Calculated properties

* Ti2WAl (space group P4/mmm): DFT (PBEsol) conventional cell volume 63.01 Å³, number of formula units Z 1